According to DFT (r2SCAN), La2Mg3Sn2 [C2/m] has an energy above the ground-state hull of 80 meV per atom, an E_coh of 3.31 eV per atom, a density of states at the Fermi level of 0.65 per eV per atom, a bare Sommerfeld coefficient of 10.78 mJ/(mol K²), a density of 5.06 g/cm³ and a formation energy per atom including spin-orbit coupling of -0.528 eV per atom.